Within r²SCAN+U, Pt2PdNi3O9 in P-3 is found to have a cell volume of 315.0 Å³ and a number of atoms in the cell of 30.
Au8Ag7BaF32 in I422 was studied in PBE0, where its cell volume (Z = 2) equals 1547 Å³.
SiGe7 in Cm was studied in PET-OMat-S (machine-learned potential), where its cell volume equals 374.2 Å³ and its number of formula units Z equals 2.
Within r²SCAN+D3(BJ), YBaF5 in P4/mmm is found to have a cell volume of 97.80 Å³ and a number of atoms in the cell of 7.
Within HSE06+D3, InZnAgTe3 in Cm is found to have a cell volume of 367.8 Å³ and a number of atoms in the cell of 12.
PbLiTeF in P4/nmm was studied in r2SCAN, where its cell volume equals 176.4 Å³, its number of atoms in the cell equals 8 and its volume per atom equals 22.05 Å³.
Within r²SCAN+D4, dimercury difluoride (HgF) in I4/mmm is found to have a cell volume (8 atoms) of 145.3 Å³ and a volume per atom of 18.16 Å³.
Within MACE-MPA-0 (machine-learned potential), TiAg2Se3 in Imm2 is found to have a cell volume of 327.5 Å³ and a number of formula units Z of 2.
Within Stillinger-Weber (force field), Zn2SeTe in P3m1 is found to have a cell volume of 102.6 Å³ and a number of formula units Z of 1.
Cd3ZnHf2Mg2 in Fmmm was studied in r2SCAN, where its cell volume equals 635.6 Å³, its number of formula units Z equals 4 and its volume per atom equals 19.86 Å³.
NbTi4C4 in I4/m was studied in HSE06, where its cell volume equals 203.3 Å³ and its number of atoms in the cell equals 18.
Within LDA, Z-phase CrTaN in P4/nmm is found to have a cell volume (6 atoms) of 64.15 Å³.